orthorhombic CrCoSe3 (Cmc21) | r²SCAN | states at the Fermi level: 0.38 per eV per atom
Cu3Al (Pmmn) | SevenNet-l3i5 (machine-learned potential) | volume: 12 Å³/atom
monoclinic PuCu2Ba2S5 (C2/m) | r²SCAN | formation energy: -1.7 eV/atom
tetragonal AlGaSrS4 (P4/nbm) | rev-vdW-DF2 | hole mass (harmonic mean over directions): 0.891 m_e